Calculated properties

At the DFT (PBEsol) level, tetragonal MnNi6Cd (space group P4/mmm) (remark: another spin order may be lower) shows a total spin moment per formula unit of 5.43 μB.
According to r2SCAN meta-GGA, tetragonal NaLi2Mg3N3 (space group I-4m2) has a total spin moment per formula unit of 0.00 μB.
According to r2SCAN meta-GGA, tetragonal Ti6Rh2MnCo3 (space group I4mm) (remark: another spin order may be lower) has a total spin moment per formula unit of 3.45 μB.
At the r2SCAN meta-GGA level, YSc2Mo4Ge2Si2 (space group Immm) shows a total spin moment per formula unit of 0.00 μB.
According to r2SCAN meta-GGA, orthorhombic LiYSiO4 (space group Pna21) has a total spin moment per formula unit of 0.00 μB.
At the r2SCAN meta-GGA level, BaMg16Zn15Te32 (space group I-42m) shows a total spin moment per formula unit of 0.00 μB.
According to DFT (PBE), rhombohedral NiPt (space group R-3m) has a total spin moment per formula unit of 1.02 μB.
At the mBEEF level, tetragonal CsRb2RhO4 (space group I-4m2) (remark: another spin order may be lower) shows a total spin moment per formula unit of 2.0 μB.
At the r2SCAN meta-GGA level, monoclinic Sc3HfSi4O13N (space group P2/m) shows a total spin moment per formula unit of 0.00 μB.
According to r2SCAN meta-GGA, paraelectric PbBi2Nb2O9 has a total spin moment per formula unit of 0.00 μB.
At the r²SCAN+U level, monoclinic KAgV2Te2O12 (space group Cm) shows a total spin moment per formula unit of 0.00 μB.
At the r2SCAN meta-GGA level, CoNiSb2 (space group P-3m1) (remark: the magnetic order is undecided) shows a total spin moment per formula unit of 0.00 μB.
According to r²SCAN+rVV10, orthorhombic Fe5Sb2As2 (space group Imm2) (remark: another spin order may be lower) has a total spin moment per formula unit of 12.28 μB.
At the DFT (PBEsol) level, cubic Ti6AuIn (space group Pm-3) shows a total spin moment per formula unit of 0.00 μB.
According to r2SCAN meta-GGA, CoBeSi (space group Pnma) has a total spin moment per formula unit of 0.00 μB.
At the DFT (PBE) level, hexagonal Hf9Re3FeSb (space group P63/mmc) (remark: another spin order may be lower) shows a total spin moment per formula unit of 0.74 μB.